Computed values

Be₂CuGaTe₄ in I4̄2m, no. 121 was studied in r2SCAN+rVV10, where its magnetic moment equals 0.00 μB/formula unit. Os₂Zr in P6₃/mmc, no. 194 was studied in PBE, where its magnetic moment equals 0.00 μB per formula unit. CaSmSi2 in Pmmn was studied in r²SCAN (remark: 4f moments left out), where its net moment equals 0.00 μB/formula unit. Within PBE, corundum V2O3 in R-3c (remark: other calculations of this phase find no net moment) is found to have a magnetic moment per formula unit of 2.21 μB. Within r2SCANh, tetragonal O₃PbTi is found to have a magnetic moment per formula unit of 0.00 μB. IrCo4Ni in C2 was studied in r²SCAN (remark: another spin order may be lower), where its magnetic moment equals 8.77 μB per formula unit. Within r2SCAN+U, Co₃IrO₆ in R3, no. 146 is found to have a magnetic moment of 4.0 μB per formula unit. CdF₈H₁₆In₅O₁₆PbTl in P1̄, no. 2 was studied in HSE06+D3, where its net magnetic moment equals 0.00 μB per formula unit. Within r²SCAN, CuO₆Se₂Sr in C2/c, no. 15 (remark: the magnetic order is undecided) is found to have a net magnetic moment of 0.00 μB/formula unit. SmIrIn in P-62m was studied in r²SCAN (remark: 4f moments left out), where its total magnetic moment per formula unit equals 0.00 Bohr magnetons. Within AM05, L21 AlNi₂Zr is found to have a total magnetic moment of 0.00 μB per formula unit. Be₂GeN₄Si in Pmc2₁, no. 26 was studied in HSE06, where its magnetic moment equals 0.00 μB/formula unit. Co₄LiSi₂Ti in P4/mmm, no. 123 was studied in r²SCAN (remark: another spin order may be lower), where its total spin moment per formula unit equals 1.30 μB. Within r2SCAN+rVV10, CsNpRbS₃ in C2/c, no. 15 is found to have a total spin moment of 3.0 μB per formula unit. CoNbO₃ in R3̄, no. 148 was studied in HSE06, where its net magnetic moment equals 0.00 μB per formula unit. Within r²SCAN, Au₄MgMnZn₂ in P4/mmm, no. 123 (remark: another spin order may be lower) is found to have a net magnetic moment of 4.34 μB per formula unit.